First-principles data

Task: estimate the r2SCAN+rVV10 result for K<sub>2</sub>SrBr<sub>2</sub>Cl<sub>2</sub> [C2/m].
Answer: theoretical band gap 5.10 eV

Task: estimate the r2SCAN meta-GGA result for Co4AuSe8 [F-43m].
Answer: theoretical band gap 0.00 eV

Task: estimate the HSE06 hybrid DFT result for BaMnO4 [P212121].
Answer: theoretical band gap 1.84 eV

Task: estimate the GW (G0W0 from r2SCAN) result for PtGeS<sub>3</sub> [C2/m].
Answer: theoretical band gap 2.18 eV